First-principles data

GaRhTh [P-62m, no. 189], dilute limit of Co doping by r²SCAN (remark: it replaces Rh) => solution enthalpy at the solid solubility limit -0.01 eV, change in volume on solute incorporation -4.8 Å³ per solute atom